Task: estimate the r²SCAN result for AgPd3O6 [Cmmm].
Answer: unit-cell volume 228.6 Å³ and number of formula units Z 2

Task: estimate the MACE-MPA-0 (machine-learned potential) result for Mg2CdZn3O6 [Cm].
Answer: unit cell volume (24 atoms) 311.8 Å³

Q: What does r²SCAN give for Mo4InB4 [Immm]?
A: The volume of the conventional unit cell is 427.3 Å³ and the number of atoms in the cell is 36.

Task: estimate the r²SCAN result for Mg2CrH8 [I-42m].
Answer: unit-cell volume (Z = 2) 165.0 Å³ and volume per atom 7.500 Å³

Task: estimate the r²SCAN result for LiSbTeO6 [R3].
Answer: volume of the conventional unit cell (hexagonal axes, Z = 3) 296.2 Å³

Q: What does LDA give for ZrNCl [R-3m]?
A: The cell volume (hexagonal axes) is 295.2 Å³ and the number of formula units Z is 6.

Q: What does PBEsol give for V6Mo2Mn [C2/m]?
A: The conventional cell volume is 235.5 Å³, the number of atoms in the cell is 18 and the volume per atom is 13.08 Å³.

Task: estimate the WC result for CuHf2As3 [P-4m2].
Answer: cell volume V (6 atoms) 106.2 Å³

Task: estimate the r²SCAN result for LaSc2Ge3 [P-1].
Answer: unit cell volume 797.0 Å³ and number of atoms in the cell 36

Q: What does PBEsol give for La5AgIn4 [P4/mmm]?
A: The unit-cell volume (10 atoms) is 286.8 Å³ and the volume per atom is 28.68 Å³.

Task: estimate the PET-MAD-S 1.6 (machine-learned potential) result for Sc4SiSe2S [Cmmm].
Answer: volume of the conventional unit cell (Z = 2) 318.0 Å³

Task: estimate the r²SCAN result for PdCrIrO6 [P-31c].
Answer: unit-cell volume (18 atoms) 184.0 Å³

Q: What does PET-MAD-S 1.6 (machine-learned potential) give for Sr2AuSb [Fm-3m]?
A: The volume of the unit cell (16 atoms) is 488.6 Å³ and the volume per atom is 30.54 Å³.

Q: What does r²SCAN give for Ta5Mn4Ni [P4/mmm]?
A: The unit-cell volume (10 atoms) is 141.6 Å³.

Q: What does PET-MAD-S 1.6+D3(BJ) (machine-learned potential) give for MgCu2SiSeTe3 [Cm]?
A: The unit cell volume (16 atoms) is 411.5 Å³.

Q: What does PBEsol give for Ce2S3 [Pnma]?
A: The volume of the conventional unit cell is 441.0 Å³, the number of formula units Z is 4 and the volume per atom is 22.05 Å³.

Q: What does r2SCANh give for ulexite (NaCaB5O6(OH)6·5H2O)?
A: The volume of the conventional unit cell (Z = 2) is 668.0 Å³.

Task: estimate the PBE result for Cd4SSeTe2 [P4/mmm].
Answer: unit cell volume 205.4 Å³ and number of formula units Z 1

Task: estimate the rigid-ion Morse (force field) result for SiGeO4 [P63mc].
Answer: volume of the unit cell (12 atoms) 226.3 Å³

Q: What does r2SCAN+rVV10 give for BaSrNCl [R-3m]?
A: The cell volume (hexagonal axes) is 596.6 Å³ and the number of atoms in the cell is 24.

Q: What does HSE06 give for HfFe6Ge4Si2 [P6/mmm] (remark: doubtful: this method may have relaxed the cell to another structure than the given one)?
A: The volume of the unit cell (13 atoms) is 183.1 Å³.

Task: estimate the EAM (force field) result for CoAgCu3 [Imm2] (remark: doubtful: it relaxed to a cell whose proportions differ from the given one's by over 8%).
Answer: unit-cell volume (Z = 2) 131.0 Å³ and volume per atom 13.10 Å³

Task: estimate the r2SCAN+U result for Ti2Si2O7 [P21/c].
Answer: cell volume V 241.3 Å³ and number of formula units Z 2

Q: What does OFR2 give for Mg2ZrO4 [C2/m]?
A: The unit cell volume (14 atoms) is 178.9 Å³.